In on Ag's site in AgInW2O8 (P2/c) (in the growth that favours it most) was studied in r2SCAN with HSE06 band edges (remark: further charges may be stable), where its formation energy with Fermi level at valence band top (charge +2) equals -2.80 eV, its formation energy with Fermi level at valence band top (charge +1) equals -0.24 eV and its formation energy with Fermi level at valence band top (charge 0) equals 2.29 eV. Ce on Cd's site in Mg2CdZnS4 (I-42m) (in the growth that favours it most) was studied in r2SCAN with HSE06 band edges (remark: further charges may be stable), where its formation energy with Fermi level at valence band top (charge +2) equals -0.89 eV, its formation energy with Fermi level at valence band top (charge +1) equals -0.70 eV and its formation energy with Fermi level at valence band top (charge 0) equals 2.63 eV. Within r2SCAN with HSE06 band edges, a N antisite on the B site in Ba2BN2F (Pnma, orthorhombic) (in the growth that favours it most) (remark: further charges may be stable) is found to have a formation energy with Fermi level at valence band top (charge +2) of -1.64 eV, a formation energy with Fermi level at valence band top (charge +1) of -0.16 eV, a formation energy with Fermi level at valence band top (charge 0) of 1.27 eV, a formation energy with Fermi level at valence band top (charge -1) of 4.34 eV and a formation energy with Fermi level at valence band top (charge -2) of 7.71 eV. Within r2SCAN+rVV10 with HSE06 band edges, N on Se's site in MoSeS (P-3m1) (in the growth that favours it most) is found to have a formation energy with Fermi level at valence band top (charge 0) of 1.44 eV and a formation energy with Fermi level at valence band top (charge -1) of 1.62 eV. Within r2SCAN+rVV10 with HSE06 band edges, a N-on-Te substitution in Sb2TeSe2 (R3m, rhombohedral) (in the growth that favours it most) is found to have a formation energy with Fermi level at valence band top (charge 0) of 2.84 eV and a formation energy with Fermi level at valence band top (charge -1) of 2.85 eV. Within r2SCAN+rVV10 with HSE06 band edges, a Tb-on-Sr substitution in ScSr3P3 (P21/c, monoclinic) (site 4e at 0.31 0.74 0.79, in the growth that favours it most) is found to have a formation energy with Fermi level at valence band top (charge +1) of -0.76 eV and a formation energy with Fermi level at valence band top (charge -1) of 3.89 eV. A Sn antisite on the Sr site in SnSrO3 (Imma, orthorhombic) (in the growth that favours it most) was studied in r2SCAN with HSE06 band edges (remark: further charges may be stable; The perfect crystal gains by a distortion that a defect or a carrier set off in another calculation, so it is probably unstable at 0 K, and these numbers are for the undistorted form), where its formation energy with Fermi level at valence band top (charge +2) equals -3.61 eV, its formation energy with Fermi level at valence band top (charge +1) equals -1.01 eV and its formation energy with Fermi level at valence band top (charge 0) equals 1.19 eV. Within r2SCAN with HSE06 band edges, a Sn-on-Te substitution in TeO2 (Fdd2, orthorhombic) (in the growth that favours it most) (remark: further charges may be stable) is found to have a formation energy with Fermi level at valence band top (charge 0) of 2.48 eV, a formation energy with Fermi level at valence band top (charge -1) of 4.80 eV and a formation energy with Fermi level at valence band top (charge -2) of 7.24 eV. Within r2SCAN with HSE06 band edges, a N interstitial defect in GaAs (in the growth that favours it most) is found to have a formation energy with Fermi level at valence band top (charge +1) of 3.88 eV, a formation energy with Fermi level at valence band top (charge 0) of 4.07 eV, a formation energy with Fermi level at valence band top (charge -1) of 4.76 eV, a formation energy with Fermi level at valence band top (charge -2) of 7.06 eV and a formation energy with Fermi level at valence band top (charge -3) of 8.17 eV. Within r2SCAN+rVV10 with HSE06 band edges, a Te vacancy in InMg2AgTe4 (I-42m, tetragonal) (in the growth that favours it most) is found to have a formation energy with Fermi level at valence band top (charge +2) of 1.03 eV, a formation energy with Fermi level at valence band top (charge +1) of 2.15 eV, a formation energy with Fermi level at valence band top (charge 0) of 2.35 eV, a formation energy with Fermi level at valence band top (charge -1) of 4.11 eV and a formation energy with Fermi level at valence band top (charge -2) of 6.18 eV. Within r2SCAN with HSE06 band edges, a F vacancy in TiAg2F6 (P42/mnm, tetragonal) (site 4f at 0.25 0.25 0, in the growth that favours it most) is found to have a formation energy with Fermi level at valence band top (charge +1) of -0.65 eV and a formation energy with Fermi level at valence band top (charge -1) of 5.46 eV. Ni on In's site in In(SeO3)(OH) (P-1) (site 2i at 0.11 0.02 0.19, in the growth that favours it most) was studied in r2SCAN with HSE06 band edges (remark: further charges may be stable), where its formation energy with Fermi level at valence band top (charge +1) equals 0.32 eV, its formation energy with Fermi level at valence band top (charge 0) equals 1.39 eV and its formation energy with Fermi level at valence band top (charge -1) equals 3.12 eV. O vacancy in La2SiO5 (C2/c) (site 4e at 0 0.25 0.25, in the growth that favours it most) was studied in r2SCAN with HSE06 band edges (remark: further charges may be stable), where its formation energy with Fermi level at valence band top (charge +2) equals -6.11 eV, its formation energy with Fermi level at valence band top (charge +1) equals -2.51 eV and its formation energy with Fermi level at valence band top (charge 0) equals 1.12 eV. A Sb antisite on the Sc site in ScSbSe3 (R3m, rhombohedral) (in the growth that favours it most) was studied in r2SCAN+rVV10 with HSE06 band edges (remark: further charges may be stable; Its formation energy is below zero at every Fermi level, so either the crystal takes up this defect in bulk, or a competing phase that would limit it isn't listed), where its formation energy with Fermi level at valence band top (charge 0) equals -0.18 eV. Within r2SCAN+rVV10 with HSE06 band edges, a Ga antisite on the Te site in GaTeCl (Pnnm, orthorhombic) (in the growth that favours it most) (remark: further charges may be stable; From another starting structure this defect rearranged the whole cell, so a lower form exists, its energies are upper limits, and its levels may be wrong) is found to have a formation energy with Fermi level at valence band top (charge +3) of -0.58 eV, a formation energy with Fermi level at valence band top (charge +2) of -0.03 eV, a formation energy with Fermi level at valence band top (charge +1) of 0.80 eV, a formation energy with Fermi level at valence band top (charge 0) of 2.35 eV, a formation energy with Fermi level at valence band top (charge -1) of 3.17 eV and a formation energy with Fermi level at valence band top (charge -2) of 6.26 eV. An O vacancy in CsOH (Pnma, orthorhombic) (in the growth that favours it most) was studied in r2SCAN with HSE06 band edges (remark: further charges may be stable), where its formation energy with Fermi level at valence band top (charge +2) equals -5.41 eV, its formation energy with Fermi level at valence band top (charge +1) equals -2.12 eV and its formation energy with Fermi level at valence band top (charge 0) equals 0.36 eV. A Ca-on-Rb substitution in PdRb3H5 (P4/mbm, tetragonal) (site 4h at 0.18 0.68 0.5, in equilibrium with the phases into which the crystal would decompose) was studied in r2SCAN with HSE06 band edges (remark: further charges may be stable), where its formation energy with Fermi level at valence band top (charge +1) equals -1.76 eV and its formation energy with Fermi level at valence band top (charge -1) equals 4.73 eV. Ag vacancy in Ag2ZnIn2S5 (Cm) (site 2a at 0.21 0 0.21, in the growth that favours it most) was studied in r2SCAN with HSE06 band edges, where its formation energy with Fermi level at valence band top (charge +1) equals 1.34 eV, its formation energy with Fermi level at valence band top (charge 0) equals 0.77 eV and its formation energy with Fermi level at valence band top (charge -1) equals 0.88 eV. A Sn-on-In substitution in In2Ba3P4 (C2/c, monoclinic) (in the growth that favours it most) was studied in r2SCAN+rVV10 with HSE06 band edges, where its formation energy with Fermi level at valence band top (charge +1) equals -0.53 eV, its formation energy with Fermi level at valence band top (charge -1) equals 2.20 eV, its formation energy with Fermi level at valence band top (charge -2) equals 3.68 eV and its formation energy with Fermi level at valence band top (charge -3) equals 5.54 eV. Interstitial Tm in pyrochlore Ti2Tm2O7 (in the growth that favours it most) was studied in r2SCAN with HSE06 band edges (remark: further charges may be stable), where its formation energy with Fermi level at valence band top (charge +3) equals -4.92 eV. Within r2SCAN+rVV10 with HSE06 band edges, a Bi antisite on the Te site in ScBiTe3 (R3m, rhombohedral) (site 3a at 0 0 0.39, in the growth that favours it most) is found to have a formation energy with Fermi level at valence band top (charge 0) of 0.25 eV and a formation energy with Fermi level at valence band top (charge -1) of 0.26 eV. Within r2SCAN with HSE06 band edges, an Y antisite on the Al site in YAP (AlYO3) (in the growth that favours it most) (remark: further charges may be stable) is found to have a formation energy with Fermi level at valence band top (charge +1) of 1.87 eV, a formation energy with Fermi level at valence band top (charge 0) of 2.77 eV, a formation energy with Fermi level at valence band top (charge -1) of 9.43 eV, a formation energy with Fermi level at valence band top (charge -2) of 16.36 eV, a formation energy with Fermi level at valence band top (charge -3) of 23.48 eV and a formation energy with Fermi level at valence band top (charge -4) of 30.46 eV. A Sn vacancy in SnZn2SiN4 (Pmn21, orthorhombic) (in equilibrium with the phases into which the crystal would decompose) was studied in r2SCAN with HSE06 band edges, where its formation energy with Fermi level at valence band top (charge -3) equals 11.99 eV and its formation energy with Fermi level at valence band top (charge -4) equals 14.60 eV. A Li-on-Zn substitution in SrZn2As2O8 (P21/c, monoclinic) (site 4e at 0.43 0.07 0.72, in the growth that favours it most) was studied in r2SCAN with HSE06 band edges (remark: further charges may be stable), where its formation energy with Fermi level at valence band top (charge +1) equals 1.47 eV, its formation energy with Fermi level at valence band top (charge 0) equals 1.58 eV and its formation energy with Fermi level at valence band top (charge -1) equals 3.43 eV. A H interstitial defect in NbK3Se4 (Pnma, orthorhombic) (in the growth that favours it most) was studied in r2SCAN+rVV10 with HSE06 band edges, where its formation energy with Fermi level at valence band top (charge +1) equals 0.45 eV, its formation energy with Fermi level at valence band top (charge 0) equals 2.18 eV and its formation energy with Fermi level at valence band top (charge -1) equals 3.61 eV. Within r2SCAN with HSE06 band edges, a Cu interstitial defect in AgPO3 (P21/c, monoclinic) (in the growth that favours it most) (remark: further charges may be stable) is found to have a formation energy with Fermi level at valence band top (charge +1) of -0.28 eV and a formation energy with Fermi level at valence band top (charge -1) of 6.50 eV. Within r2SCAN+rVV10 with HSE06 band edges, interstitial In in InBiTe2 (R3m, rhombohedral) (in the growth that favours it most) (remark: further charges may be stable; The perfect crystal gains by a distortion that a defect or a carrier set off in another calculation, so it is probably unstable at 0 K, and these numbers are for the undistorted form) is found to have a formation energy with Fermi level at valence band top (charge +1) of 0.54 eV and a formation energy with Fermi level at valence band top (charge -1) of 0.71 eV. Within r2SCAN with HSE06 band edges, an Al-on-Zn substitution in ZnHgS2 (P-4m2, tetragonal) (in the growth that favours it most) is found to have a formation energy with Fermi level at valence band top (charge +1) of -1.07 eV and a formation energy with Fermi level at valence band top (charge 0) of 0.46 eV. Within r2SCAN with HSE06 band edges, interstitial O in TiGeO4 (Cmmm) (in the growth that favours it most) (remark: further charges may be stable) is found to have a formation energy with Fermi level at valence band top (charge 0) of 3.79 eV, a formation energy with Fermi level at valence band top (charge -1) of 6.80 eV and a formation energy with Fermi level at valence band top (charge -2) of 8.94 eV. Within r2SCAN+rVV10 with HSE06 band edges, a S antisite on the O site in Cd(CH4N2S)2(SCN)2·2H2O (P-1, triclinic) (in equilibrium with the phases into which the crystal would decompose) (remark: further charges may be stable) is found to have a formation energy with Fermi level at valence band top (charge 0) of 0.55 eV. Pt vacancy in Ta2Pt3Se8 (Pbam) (site 2a at 0 0 0, in the growth that favours it most) was studied in r2SCAN with HSE06 band edges (remark: further charges may be stable), where its formation energy with Fermi level at valence band top (charge -1) equals 1.73 eV and its formation energy with Fermi level at valence band top (charge -2) equals 2.66 eV. Within r2SCAN with HSE06 band edges, a Sn-on-Bi substitution in Bi2La4O9 (P1, triclinic) (site 1a at 0.62 0.08 0.32, in the growth that favours it most) is found to have a formation energy with Fermi level at valence band top (charge +1) of -0.25 eV and a formation energy with Fermi level at valence band top (charge 0) of 1.67 eV.